First-principles data

We ran r2SCAN meta-GGA on the (110) Ga₃Ir surface (No. 86) (remark: perhaps lowered by a distortion) and found that its specific surface energy is 0.95 J m⁻².

We ran r2SCAN meta-GGA on Al₆PdY₂ (No. 164) and found that its unscreened Drude ħω_p is 3.98 eV, its minimum principal-axis bare plasma energy ħω_p,min is 3.76 eV, its lowest plasmon energy is 15.13 eV, its plasmonic quality factor −ε_1/ε_2 at 633 nm is 0.09, its total solar absorptance of an opaque surface is 39 % and its T_lum (film thickness 10 nm) is 21 %.

When CrNaCs₂Br₆ (No. 164) is calculated with HSE06 hybrid DFT, the calculated band gap E_g is 3.09 eV.

Experimentally, Au on Si3N4 (amorphous) has a Schottky barrier for holes of 1.5 eV (film). When fcc Au (111) on a trigonal Si₃N₄ (10-10) substrate is calculated with r2SCAN+rVV10 with HSE06 band edges (remark: this method failed a lab check: a barrier's change between two metals on one substrate), the n-SBH is 4.81 eV and the p-SBH is 1.33 eV.

When the point defect F_Se in orthorhombic SiSe₂ (growth conditions giving the lowest defect formation energy) is calculated with r2SCAN+rVV10 with HSE06 band edges, the E_f(q = +1, E_F = E_VBM) is 0.58 eV, the E_f(q = 0, E_F = E_VBM) is 1.73 eV and the E_f(q = -1, E_F = E_VBM) is 3.54 eV.

When VNbS₄ (No. 35) is calculated with r2SCAN+rVV10, the calculated band gap E_g is 0.41 eV.

When Nb₃TaC₂N₂ (No. 156) is calculated with BEEF-vdW, the E_f is -0.67 eV/atom.

When amorphous Ge–Si–Se (8 at.% Ge, 36 at.% Si and 56 at.% Se) is calculated with r2SCAN with HSE06's shift (remark: a learned potential made the glass; this method failed a lab check: Tauc gap, between like materials), the calculated band gap energy by the Tauc method is 1.923 eV.

We ran r2SCAN+U on VAl₂GaO₆ (No. 146) (300 K) and found that its cutoff frequency for 50% of the phonon heat transport in 100 nm grains is 129 cm-1 and its cutoff frequency for 90% of the phonon heat transport in 100 nm grains is 353 cm-1.

When Sc₃Se (No. 62) is calculated with r2SCAN meta-GGA, the average Bader charge of Sc is 0.70 e and the average Bader charge of Se is -1.82 e.

When Sn₄Ir₂Rh (No. 12) is calculated with r2SCAN meta-GGA, the resistivity × MFP, worst axis is 39.0 ×10⁻¹⁶ Ω m².

We ran HSE06 hybrid DFT on chalcopyrite AgAlS2 (I-42d) (+2% biaxial strain in the (100) plane, other dimensions held) and found that its average nearest-neighbor distance ⟨d_NN⟩ is 2.365 Å, its shortest center-to-vertex distance in the S coordination polyhedron is 2.279 Å and its longest S–neighbour distance in the first coordination sphere is 2.620 Å.

When UAsTe (No. 129) (under biaxial strain of +4.5% in the (001) plane) is calculated with r2SCAN meta-GGA (remark: doubtful), the softest optical mode frequency at q = 0 (negative if unstable) is 43.32 cm-1.

When Co₂AgTe₄ (No. 227) is calculated with r2SCAN meta-GGA, the magnetic moment per atom is 0.00 Bohr magnetons per atom.

We ran r2SCAN meta-GGA on ThLiAsO (No. 129) and found that its average Bader charge of Li is 0.85 e, its average Bader charge of Th is 2.45 e, its average Bader charge of As is -1.93 e and its average Bader charge of O is -1.37 e.

We ran DFT (PBEsol) on inverse Heusler GaFeMn₂ (No. 216) (under biaxial strain of -2% in the (001) plane) (remark: doubtful; without LO-TO splitting) and found that its highest phonon wavenumber at q = 0 (without LO–TO splitting) is 292 cm-1.